compound & space group & functional & result \\
\hline
Tl$_{3}$Ag$_{2}$PaSe$_{6}$ & C2/m & r2SCAN+rVV10 & field gradient Vzz (Ag) 0.74 ×10²¹ V/m²; field gradient's asymmetry (Ag) 0.39 \\
SrBi$_{4}$Fe$_{4}$TiO$_{15}$ & Cm & r2SCAN+U & field gradient Vzz (Sr) 4.74 ×10²¹ V/m²; field gradient's asymmetry (Sr) 0.31; quadrupole coupling size (Sr) 34.9 MHz; highest NQR line (Sr) 5.77 MHz; field gradient Vzz (Ti) 3.07 ×10²¹ V/m²; field gradient's asymmetry (Ti) 0.33 \\